Q: What does r²SCAN+rVV10 give for rhombohedral Ag$_{4}$Sn$_{3}$Se$_{8}$ (space group R$\bar{3}$m)?
A: The magnetic moment is 0.00 μB/formula unit.

Q: What does OFR2 give for cubic Mn$_{2}$FeAs (space group F$\bar{4}$3m) (remark: doubtful; other calculations of this phase find no net moment)?
A: The magnetic moment is 3.00 μB/formula unit.

Q: What does r²SCAN+rVV10 give for orthorhombic Cs$_{2}$SrHgSb$_{2}$ (space group Pmc2$_{1}$)?
A: The total magnetic moment is 0.00 μB/formula unit.

Q: What does r²SCANh give for HgIn2Se4 (space group Fd-3m)?
A: The magnetic moment per formula unit is 0.00 μB.

Q: What does r²SCAN give for alpha-Eu$_{2}$Mo$_{3}$O$_{12}$ (remark: the magnetic order is undecided)?
A: The total spin moment is 12.00 μB per formula unit.

Task: estimate the r²SCAN+rVV10 result for cubic NiS$_{2}$ (space group Fd$\bar{3}$m).
Answer: total magnetic moment 0.00 μB per formula unit

Task: estimate the PBEsol result for tetragonal Mn$_{5}$SeTe$_{4}$ (space group I$\bar{4}$m2) (remark: not the ground state).
Answer: net moment 24.12 μB/formula unit

Task: estimate the rMS-RPBEl result for tetragonal ZrTaFe$_{2}$ (space group P4/mmm) (remark: other calculations of this phase find no net moment).
Answer: net magnetic moment per formula unit 1.2 μB

Q: What does r²SCAN+U give for MnFeTi2O6 (space group P1)?
A: The magnetic moment is 0.00 μB/formula unit.

Task: estimate the r²SCAN+U result for tetragonal KCoO$_{2}$ (space group P4/nmm).
Answer: total magnetic moment per formula unit 0.00 μB

Task: estimate the r²SCAN result for monoclinic CaPd$_{5}$C$_{3}$ (space group P2$_{1}$/c) (remark: the magnetic order is undecided).
Answer: total magnetic moment 0.69 μB per formula unit

Q: What does TM give for orthorhombic CoNi$_{6}$Cu$_{5}$ (space group Immm) (remark: another spin order may be lower)?
A: The total magnetic moment is 4.39 μB per formula unit.